| compound | space group | functional | H adsorption energy (BEEF-vdW) [eV] | adsorption energy ΔE_ads of CO calculated with the BEEF-vdW functional [eV] | ΔE_H* − ΔE_CO* (BEEF-vdW) [eV] |
|---|---|---|---|---|---|
| MoNb₂B₂(201) slab | P4/mbm | BEEF-vdW, on RPBE's structures | -0.90 | -1.81 | 0.91 |